Simulation summary

NiPd₅Te (space group P4/mmm, #123) was studied in r²SCAN, where its unit cell volume (7 atoms) equals 115.1 Å³. Within rev-vdW-DF2, GeBi2Se4 (space group Cm) is found to have a unit cell volume (14 atoms) of 382.1 Å³. GeSb₂Se₂Te₂ (space group R3m, #160) was studied in rev-vdW-DF2, where its unit cell volume (hexagonal axes, 21 atoms) equals 599.9 Å³. AuMoSe₄ (space group P2/m, #10) was studied in SevenNet-0 (machine-learned potential), where its unit cell volume equals 143.2 Å³ and its number of atoms in the cell equals 6. Ni₂Pd₃PtSi₃ (space group Amm2, #38) was studied in GGA-PBEsol, where its unit cell volume (18 atoms) equals 233.5 Å³. Bi₃Hf₄Sb₅ (space group Fmm2, #42) was studied in r²SCAN, where its unit cell volume equals 1211 Å³, its number of atoms in the cell equals 48 and its volume per atom equals 25.23 Å³. alpha-Fe was studied in GGA-PBE, where its unit cell volume equals 23.14 Å³ and its number of atoms in the cell equals 2. CuRhZn₂ (space group P4/mmm, #123) was studied in LDA, where its unit cell volume (4 atoms) equals 49.24 Å³. Within r²SCAN, Ni₃Ru₄ (space group C2/m, #12) is found to have a unit cell volume of 172.0 Å³ and a number of atoms in the cell of 14. Within LDA, ordered Ge₀.₂₅Si₀.₇₅O₂ (space group Cmmm, #65) is found to have a unit cell volume of 194.1 Å³ and a number of atoms in the cell of 24. Within r2SCANh, ThNH (space group F-43m) is found to have a unit cell volume (12 atoms) of 174.7 Å³. Within r²SCAN, AuNTi₂V (space group P4/mmm, #123) is found to have a unit cell volume (Z = 1) of 67.80 Å³ and a volume per atom of 13.56 Å³. Within r2SCAN+rVV10, Br₁₂RuY₇ (space group R3̄, #148) is found to have a unit cell volume (hexagonal axes) of 1825 Å³, a number of formula units Z of 3 and a volume per atom of 30.42 Å³. Within r²SCAN, Ru₅Ti₄Y (space group P4/mmm, #123) is found to have a unit cell volume of 153.9 Å³ and a number of atoms in the cell of 10. H₆Mg₂Ru (space group Fm3̄m, #225) was studied in GGA-PBEsol, where its unit cell volume (Z = 4) equals 284.5 Å³. CHf₃N₃Ti (space group Pmmm, #47) was studied in MACE-MPA-0 (machine-learned potential), where its unit cell volume (Z = 1) equals 90.70 Å³. Within r2SCAN+D4, AgH₂K (space group R3m, #160) is found to have a unit cell volume (hexagonal axes, 12 atoms) of 168.3 Å³ and a volume per atom of 14.03 Å³. Within GGA-PBEsol, ordered Mg₀.₅Cd₀.₅SnO₃ (space group R3, #146) is found to have a unit cell volume (hexagonal axes, 30 atoms) of 361.4 Å³. Within PET-OMAD-S (machine-learned potential), ordered GaAs₀.₅Sb₀.₅ (space group P3m1, #156) is found to have a unit cell volume (4 atoms) of 102.2 Å³. Within WC, YAg (space group Cmcm) is found to have a unit cell volume of 187.3 Å³ and a number of atoms in the cell of 8. Within HSE06, wurtzite GaN (space group P63mc) is found to have a unit cell volume of 45.48 Å³ and a number of formula units Z of 2. Lu₂Te₆Tl (space group I4/mmm, #139) was studied in vdW-DF-cx, where its unit cell volume equals 543.4 Å³ and its number of atoms in the cell equals 18. RhAuZn4 (space group Immm) was studied in r²SCAN, where its unit cell volume equals 170.2 Å³ and its number of formula units Z equals 2. ScFeC2 (space group P4/nmm) was studied in r²SCAN, where its unit cell volume (8 atoms) equals 82.96 Å³. SrCaSnGeSe4 (space group P-1) was studied in PET-OMAD-S (machine-learned potential), where its unit cell volume (24 atoms) equals 633.7 Å³ and its volume per atom equals 26.40 Å³. monoclinic HfO2 (space group P21/c) was studied in GGA-PBEsol, where its unit cell volume equals 137.5 Å³, its number of formula units Z equals 4 and its volume per atom equals 11.46 Å³. Within r²SCAN, Co₂₇LuMn₂₆ (space group Pm3̄m, #221) is found to have a unit cell volume of 630.2 Å³, a number of atoms in the cell of 54 and a volume per atom of 11.67 Å³. HgTe₄Zn₃ (space group R3m, #160) was studied in HSE06, where its unit cell volume (hexagonal axes) equals 733.1 Å³ and its number of formula units Z equals 3. Within BEEF-vdW, Ga₂IrMn₂Ni₃ (space group P4̄m2, #115) is found to have a unit cell volume of 103.3 Å³, a number of atoms in the cell of 8 and a volume per atom of 12.91 Å³. CaPd6Ga4 (space group P-6m2) was studied in r²SCAN, where its unit cell volume (Z = 1) equals 179.4 Å³ and its volume per atom equals 16.31 Å³. Within HSE06, InGa4PAs4 (space group R3m) is found to have a unit cell volume (hexagonal axes, 30 atoms) of 704.4 Å³. HfSSe₂ (space group P2₁/m, #11) was studied in HSE06+D3, where its unit cell volume (Z = 2) equals 168.7 Å³.